{"compound": "orthorhombic Ga2Nb3Ta", "space_group": "Amm2", "method": "PBEsol+DMFT", "electronic heat capacity coefficient γ [mJ/(mol K²)]": 16.038}
{"compound": "orthorhombic Al6Ga2Co", "space_group": "Immm", "system": "(001) surface, 18.7 Å film", "method": "PBEsol+DMFT", "electronic heat capacity coefficient γ [mJ/(mol K²)]": 8.028}
{"compound": "tetragonal LiCo5", "space_group": "P4/mmm", "method": "PBEsol+DMFT", "electronic heat capacity coefficient γ [mJ/(mol K²)]": 84.78}
{"compound": "tetragonal SnTi8", "space_group": "I4/mmm", "method": "PBEsol+DMFT", "electronic heat capacity coefficient γ [mJ/(mol K²)]": 35.478}
{"compound": "tetragonal Ni2Pt5", "space_group": "I4/mmm", "system": "+0.5% uniaxial strain along [110]", "method": "PBEsol+DMFT", "electronic heat capacity coefficient γ [mJ/(mol K²)]": 40.726}
{"compound": "orthorhombic PtCo", "space_group": "Pmma", "method": "PBEsol+DMFT", "remark": "not the ground state", "electronic heat capacity coefficient γ [mJ/(mol K²)]": 48.56}
{"compound": "orthorhombic HfNiAs2", "space_group": "Pnma", "system": "(001) surface, 6.5 Å film", "method": "PBEsol+DMFT", "electronic heat capacity coefficient γ [mJ/(mol K²)]": 6.572}
{"compound": "orthorhombic VTaN2", "space_group": "Pmn21", "method": "PBEsol+DMFT", "electronic heat capacity coefficient γ [mJ/(mol K²)]": 5.888}
{"compound": "hexagonal FeY6Sb2", "space_group": "P-62m", "method": "PBEsol+DMFT", "electronic heat capacity coefficient γ [mJ/(mol K²)]": 27.990}
{"compound": "tetragonal FeMoV", "space_group": "P4/nmm", "method": "PBEsol+DMFT", "electronic heat capacity coefficient γ [mJ/(mol K²)]": 38.70}
{"compound": "C15 NbCo2", "space_group": "Fd-3m", "method": "PBEsol+DMFT", "electronic heat capacity coefficient γ [mJ/(mol K²)]": 13.896, "experiment": "Sommerfeld coefficient 18.9 mJ/(mol K²) (MgCu2 type)"}
{"compound": "cubic PdScLiGe", "space_group": "P-43m", "system": "-1.5% biaxial strain in the (111) plane", "method": "PBEsol+DMFT", "electronic heat capacity coefficient γ [mJ/(mol K²)]": 5.752}
{"compound": "MgCoIrSn", "space_group": "F-43m", "method": "PBEsol+DMFT", "electronic heat capacity coefficient γ [mJ/(mol K²)]": 10.816}
{"compound": "cubic AlNb3C", "space_group": "Pm-3m", "method": "PBEsol+DMFT", "electronic heat capacity coefficient γ [mJ/(mol K²)]": 20.925}
{"compound": "tetragonal Sn4Ni8CaSr", "space_group": "I422", "method": "PBEsol+DMFT", "electronic heat capacity coefficient γ [mJ/(mol K²)]": 27.03}
{"compound": "D019 GaFe3", "system": "+0.8% uniaxial strain along [0001]", "method": "PBEsol+DMFT", "electronic heat capacity coefficient γ [mJ/(mol K²)]": 82.20}
{"compound": "rhombohedral Mn6Si3Ge", "space_group": "R3m", "system": "at 6 GPa", "method": "PBEsol+DMFT", "electronic heat capacity coefficient γ [mJ/(mol K²)]": 88.17}
{"compound": "tetragonal Cr4YC4", "space_group": "I4/m", "method": "PBEsol+DMFT", "electronic heat capacity coefficient γ [mJ/(mol K²)]": 26.694}
{"compound": "cubic Co3Ir", "space_group": "Pm-3m", "system": "on the lattice of IrPd3", "method": "PBEsol+DMFT", "electronic heat capacity coefficient γ [mJ/(mol K²)]": 213.72}
{"compound": "orthorhombic Ti2As2TeSe", "space_group": "Imm2", "method": "PBEsol+DMFT", "electronic heat capacity coefficient γ [mJ/(mol K²)]": 1.518}
{"compound": "trigonal Sn3NbSe6Te2", "space_group": "P3m1", "method": "PBEsol+DMFT", "electronic heat capacity coefficient γ [mJ/(mol K²)]": 22.38}
{"compound": "NiMgZn5", "space_group": "P4/mmm", "method": "PBEsol+DMFT", "electronic heat capacity coefficient γ [mJ/(mol K²)]": 5.859}
{"compound": "tetragonal FeNb5", "space_group": "P4/mmm", "method": "PBEsol+DMFT", "electronic heat capacity coefficient γ [mJ/(mol K²)]": 20.466}
{"compound": "orthorhombic Co2Mo", "space_group": "Cmcm", "method": "PBEsol+DMFT", "electronic heat capacity coefficient γ [mJ/(mol K²)]": 10.197}
{"compound": "tetragonal Ni2PdLu3", "space_group": "P4/mmm", "system": "-2% biaxial strain in the (100) plane", "method": "PBEsol+DMFT", "electronic heat capacity coefficient γ [mJ/(mol K²)]": 8.214}
{"compound": "TiReFe4", "space_group": "F-43m", "system": "on the lattice of TiMnFe4", "method": "PBEsol+DMFT", "electronic heat capacity coefficient γ [mJ/(mol K²)]": 71.94}
{"compound": "rhombohedral TiVCN", "space_group": "R3m", "system": "at 7.5 GPa", "method": "PBEsol+DMFT", "electronic heat capacity coefficient γ [mJ/(mol K²)]": 4.672}
{"compound": "Mn2B2Al MAB phase", "method": "PBEsol+DMFT", "electronic heat capacity coefficient γ [mJ/(mol K²)]": 17.495}
{"compound": "triclinic WTaV2Ge8", "space_group": "P-1", "method": "PBEsol+DMFT", "electronic heat capacity coefficient γ [mJ/(mol K²)]": 10.63}
{"compound": "hexagonal MoMn2N", "space_group": "P-6m2", "method": "PBEsol+DMFT", "electronic heat capacity coefficient γ [mJ/(mol K²)]": 18.288}
{"compound": "orthorhombic Ni5Pd2Co", "space_group": "Immm", "system": "(001) surface, 15.0 Å film", "method": "PBEsol+DMFT", "electronic heat capacity coefficient γ [mJ/(mol K²)]": 194.40}
{"compound": "Cr4SbP7", "space_group": "P1", "system": "at 20 GPa", "method": "PBEsol+DMFT", "electronic heat capacity coefficient γ [mJ/(mol K²)]": 9.23}